First-principles data

triclinic Ba2Sc2SnS6 (P-1, #2), (001) surface by DFT (r2SCAN) (remark: may be polar) → surface formation energy 0.5 J/m²
orthorhombic Ta3GaSi (Pmc2_1, #26) by DFT (r2SCAN) → density 13.29 g/cm³, ΔE vs. competing phases 28 meV/atom, atomisation energy per atom 6.79 eV per atom, total density of states (TDOS) at EF 0.25 per eV per atom
monoclinic BaVS3 (barium vanadium sulfide) (Cc, #9) by r²SCAN and HSE06 (remark: signs depend on the cell's orientation) → piezoelectric modulus d31 3.0 pC/N, piezoelectric modulus d32 1.6 pC/N, piezoelectric modulus d33 -4.2 pC/N, piezoelectric modulus d35 5.0 pC/N
Fm-3m KCl(110) on I4/mcm KInTe2(211), fit 2 by r²SCAN+rVV10 with HSE06 band edges → valence band lineup (KCl measured from KInTe2) -2.54 eV, conduction band lineup (KCl measured from KInTe2) 2.44 eV
tetragonal Au5ZnBi (P4/mmm, #123) by DFT (r2SCAN) → calculated band gap with SOC 0.00 eV
Mo2Rh3Ir3 (Amm2) by DFT (r2SCAN) → ε″ (interband, 0.5 eV) 79, ε″ (interband, 0.75 eV) 63, ε″ (interband, 1 eV) 49, ε″ (interband, 1.25 eV) 41, ε″ (interband, 1.5 eV) 45, ε″ (interband, 2 eV) 50
NbWS4 (C2/m) by r²SCAN+rVV10 → calculated E_gap 0.0 eV
rhombohedral Bi2ZnZrO6 (R3, #146) by r²SCAN with HSE06 band edges → p-type pinning level above the valence band edge 1.85 eV, depth of the n-type pinning level below EC 1.86 eV
triclinic Sc4Zr3O12 (scandium zirconate) (P-1, #2) by DFT (r2SCAN) → shear modulus 79 GPa, Young's modulus of elasticity 209 GPa
Ta (110) on top of Y2Si2O7 (110) by r²SCAN+rVV10 (remark: this method failed its lab check) → W_sep 1.53 J/m², min(W_sep, 2γ_metal) 1.53 J/m², equilibrium contact angle 118 deg
tetragonal Fe(SeO4)Cl (P4/nmm, #129) by r²SCAN+U → energy offset ΔE to the next same-spin valence band 0.00 eV
BaSrTa2O7 (Immm), at 300 K by DFT (r2SCAN) → grain-interior phonon thermal conductivity parallel to a at 100 nm grain size 5.1 W/mK, lattice thermal conductivity along the b axis within a single 100 nm grain 3.9 W/mK, c-axis lattice thermal conductivity of a single 100 nm grain 1.3 W/mK
monoclinic Cu2CdSnSe3S (Cm, #8) by hybrid DFT (HSE06) → calculated minimum vertical gap between the valence and conduction bands 0.74 eV, calculated band gap with SOC 0.68 eV, calculated spin-orbit-corrected direct band-gap energy 0.68 eV
shimazakiite-4O (calcium pyroborate), at 600 kelvin by DFT (r2SCAN) → lattice contribution to the thermal conductivity 2.0 W/mK, lattice thermal conductivity κl in the absence of isotopic disorder 2.0 W/mK, lattice thermal conductivity κL for 100 nm grains 1.8 W/mK, thermal diffusivity of the lattice 0.67 mm²/s, CV 2.92 MJ/(m³ K), anharmonic linewidth/frequency (heat-capacity-weighted, %) 5.0
AlSb (aluminum antimonide) by OFR2 → TO phonon wavenumber at the Brillouin zone centre 316 1/cm [experimental value: zone-centre TO phonon 319 cm⁻¹ (zincblende)]
monoclinic Sb2Te3 (antimony telluride) (C2/m, #12), Sn_Sb, most favourable growth environment for this defect, position 4i, (x, y, z) = (0.02, 0, 0.29) by r²SCAN+rVV10 with HSE06 band edges (remark: further charges may be stable) → formation energy with the Fermi level at midgap 0.57 eV
Ca2PtInO6 (P21/c) by DFT (r2SCAN) → mean atoms-in-molecules (AIM) basin volume for Ca 11.4 Å3, mean atoms-in-molecules (AIM) basin volume for Pt 11.7 Å3, mean atoms-in-molecules (AIM) basin volume for In 11.3 Å3, mean atoms-in-molecules (AIM) basin volume for O 12.8 Å3
monoclinic Er(OH)2Br (P2_1/m, #11) by hybrid DFT (HSE06) (remark: 4f levels left out) → calculated minimum vertical gap between the valence and conduction bands 5.24 eV
AgInS2 (R-3m), In vacancy by r²SCAN with HSE06 band edges (remark: further charges may be stable) → (+/-) charge transition level above the VBM 0.53 eV, (+/-) charge transition level below the CBM 0.38 eV, (-/3-) charge transition level above the VBM 0.57 eV, (-/3-) charge transition level below the CBM 0.34 eV
rhombohedral LaBiMgTiO6 (R3, #146), (01-12) surface by DFT (r2SCAN) → surface formation energy 1.0 J/m²
cubic ZrRuRhSn (F-43m, #216) by DFT (r2SCAN) → Curie temperature (Tc) 291 K, TMF 392 K, Weiss temperature θW 388 K, spin wave (SW) bandwidth WSW 767 meV
tetragonal YCo4Si2 (P4_2/mnm, #136) by r²SCAN with spin–orbit coupling → spin magnetisation 0.70 T
β-Sr2CrO4 by r²SCAN+U → energy offset ΔE to the next same-spin valence band 0.00 eV
PtAuAl2 (Fm-3m) by EAM (force field) (remark: without LO-TO splitting) → top zone-centre optical mode 222 1/cm
rhombohedral Bi3ScO6 (R-3, #148) by DFT (r2SCAN) → Vzz at the Bi nucleus -34.2 ×10²¹ V/m², EFG asymmetry (Bi) 0.96, size of the Bi NMR quadrupolar coupling CQ 349 MHz, max. NQR freq. (Bi) 53.5 MHz
orthorhombic Zr6Fe2Au (Immm, #71) by DFT (r2SCAN) → cell volume per atom 20 Å^3/atom
rhombohedral Ni4MnO5 (R-3m, #166) by r²SCAN+U → calculated E_gap 2.9 eV
Sr2MnNbO6 (I4/m) by r²SCAN+U → elastic tensor component C16 7.8 GPa
orthorhombic ordered Cs0.5Na2.5Sb (Immm, #71) by r²SCAN+rVV10 → energy above the hull (EAH) 48 meV/atom, atomisation energy per atom 2.02 eV per atom, density 2.68 g/cm³, SOC-corrected formation energy -0.517 eV per atom
ZnGaON (Pca21), Ga vacancy by hybrid DFT (HSE06) (remark: further charges may be stable) → (-/2-) charge transition level above the VBM 2.36 eV
RhSi4As4 (P1) by DFT (r2SCAN) → elastic tensor component C11 148 GPa, elastic tensor component C12 65.7 GPa, elastic tensor component C13 58.7 GPa, elastic tensor component C22 152 GPa, elastic tensor component C23 57.5 GPa, elastic tensor component C33 155 GPa
tetragonal AgGaSe2 (101)/tetragonal MgSiAs2 (101) heterostructure, fit 2 by r²SCAN+rVV10 with dielectric-dependent hybrid r²SCAN band edges (remark: this method missed its lab check) → valence band lineup (AgGaSe2 measured from MgSiAs2) -0.81 eV, conduction band lineup (AgGaSe2 measured from MgSiAs2) -1.19 eV